First-principles data

- CuZr2 (C2/m): PET-MAD-S 1.6 (machine-learned potential) conventional cell volume (12 atoms) 233.4 Å³, volume per atom 19.45 Å³
- HfTaNbC3 (No. 99): SOGGA conventional cell volume (Z = 2) 135.4 Å³, volume per atom 11.29 Å³
- NbV2SiC4 (No. 156): mBEEF conventional cell volume 93.99 Å³, number of formula units Z 1
- GaAl3O6 (P21/m): DFT-r2SCAN conventional cell volume (20 atoms) 193.8 Å³, volume per atom 9.690 Å³
- VCoSn4 (No. 125): DFT-r2SCAN conventional cell volume (Z = 2) 238.3 Å³
- Pt2CuGa (No. 69): DFT-PBEsol conventional cell volume (Z = 4) 219.5 Å³
- ZrSnSe4 (No. 2): rVV10 conventional cell volume 160.6 Å³, number of formula units Z 1
- Cs3BiO4 (No. 2): DFT-r2SCAN conventional cell volume (16 atoms) 384.5 Å³
- Cu2CdGeS2Se2 (No. 42): DFT-PBEsol conventional cell volume 669.4 Å³, number of atoms in the cell 32, volume per atom 20.92 Å³
- PtCo2Si2 (No. 127): DFT-r2SCAN conventional cell volume (Z = 2) 116.3 Å³
- Fe2Si3 (No. 60): DFT-r2SCAN conventional cell volume 466.8 Å³, number of atoms in the cell 40
- α-titanium(II) oxide (No. 12): SevenNet-l3i5 (machine-learned potential) conventional cell volume (20 atoms) 217.5 Å³